Computed values

tetragonal Zn4AuAg4 (space group I4/mmm) by r2SCAN meta-GGA -> calculated band-gap energy 0.00 eV
monoclinic Sn2Au2PdSb2 (space group C2/m) by HSE06 hybrid DFT -> calculated band-gap energy 0.00 eV
orthorhombic AuYBaSe2S (space group Cmcm) by HSE06 hybrid DFT -> calculated band-gap energy 1.97 eV
2H-SnS2 (space group P-3m1), -3% uniaxial strain along [1-100] by r2SCAN+D3(BJ) -> calculated band-gap energy 1.58 eV; vs lab value: unstrained SnS2 (hexagonal, P-3m1): band gap 2.22 eV (300 K)